At the r²SCAN level, tetragonal ZnIn2SnN4 (I-42m) shows an enthalpy of formation of -0.1 eV per atom.
At the r²SCAN level, tetragonal Y2ScInN (P4/mmm) shows an enthalpy of formation of -1.2 eV per atom.
According to r²SCAN, orthorhombic V6Mo5Ni (Immm) has an enthalpy of formation of -0.1 eV per atom.
According to r²SCAN, orthorhombic YRh2B2 (Fddd) has an enthalpy of formation of -0.8 eV per atom.
At the optB88-vdW level, Au2HgSnS2Te2 (Fmm2) (remark: doubtful: it includes the strain energy of another functional's geometry) shows an enthalpy of formation of -0.1 eV per atom.
According to r²SCAN, Yb2FeH6 (Fm-3m) has an enthalpy of formation of -0.7 eV per atom.
According to r2SCAN+rVV10, triclinic In2TeSe4 (P-1) has an enthalpy of formation of -0.4 eV per atom.
At the HSE level, orthorhombic ordered Zr0.5Ti2.5GaO (Amm2) shows an enthalpy of formation of -1.4 eV per atom.
At the rev-vdW-DF2 level, Cr3B4 (Immm) shows an enthalpy of formation of -0.5 eV per atom. Experiment gives it a formation enthalpy of -281.2 kJ/mol (orthorhombic, 298 K).
At the r²SCAN level, rhombohedral HgVF6 (R-3) (remark: doubtful) shows an enthalpy of formation of -2.5 eV per atom.
According to MACE-MPA-0 (machine-learned potential), VB (Pnma) has an enthalpy of formation of -0.8 eV per atom. In experiments on VB (Cmcm), the formation enthalpy is -138.49 kJ/mol (298 K).
At the r2SCAN+SOC level, Ti2HfMo2 (R-3m) shows an enthalpy of formation of -0.1 eV per atom.
According to r²SCAN, Sc2ZrN3 (Immm) has an enthalpy of formation of -2.1 eV per atom.
At the r²SCAN level, orthorhombic LaPt2Al4 (Pnma) shows an enthalpy of formation of -1.1 eV per atom.
According to r²SCAN, tetragonal LiZrPtIn (P4/nmm) has an enthalpy of formation of -0.7 eV per atom.
According to r²SCAN, cubic scandium sesquioxide has an enthalpy of formation of -3.9 eV per atom. As measured, it has a formation enthalpy of -1908.3 kJ/mol (cubic, 298 K).
At the r2SCAN+SOC level, Mg2InHf3Ir6 (Immm) (remark: doubtful: it includes the strain energy of another functional's geometry) shows an enthalpy of formation of -0.8 eV per atom.
At the PBEsol+D3(BJ) level, tetragonal CuAuZnGeTe4 (I-4) (remark: doubtful: it includes the strain energy of another functional's geometry) shows an enthalpy of formation of 0.0 eV per atom.
According to r²SCAN, ScAg8Al4 (I4/mmm) has an enthalpy of formation of -0.1 eV per atom.
At the r²SCAN level, tetragonal Hf4CoPd (P4/mcc) shows an enthalpy of formation of -0.3 eV per atom.
At the rev-vdW-DF2 level, orthorhombic MoSSe (Pnnm) shows an enthalpy of formation of -0.9 eV per atom.
According to r2SCAN+D3(BJ), trigonal ordered TaReS3.5Se0.5 (P3m1) has an enthalpy of formation of -0.8 eV per atom.
At the vdW-DF3-opt2 level, monoclinic NaGaGeSe2S2 (C2) shows an enthalpy of formation of -0.7 eV per atom.
According to r2SCAN+U+rVV10, monoclinic KSr2TiCl8 (P2/m) has an enthalpy of formation of -2.4 eV per atom.
At the r²SCAN level, hexagonal W4Ge3 (P6_3/mmc) shows an enthalpy of formation of 0.3 eV per atom.
According to r²SCAN, orthorhombic Ir2CuZn3 (Cmmm) has an enthalpy of formation of -0.2 eV per atom.
According to r2SCAN+SOC, cubic Ba2As (Fm-3m) (remark: doubtful: it includes the strain energy of another functional's geometry) has an enthalpy of formation of -1.1 eV per atom.
At the r²SCAN level, Ni4Zn3Ga (Pmma) shows an enthalpy of formation of -0.3 eV per atom.
According to DFT-LDA, orthorhombic ordered Sn0.125Ge0.25Si0.625 (Pmm2) has an enthalpy of formation of 0.1 eV per atom.
According to r²SCAN, hexagonal ScPd6Si4 (P-6m2) has an enthalpy of formation of -0.8 eV per atom.
At the GGA-PBEsol level, MgPb4Te3SSe (Cm) shows an enthalpy of formation of -0.5 eV per atom.
At the r²SCAN level, YNi3Si2 (Imma) shows an enthalpy of formation of -0.7 eV per atom.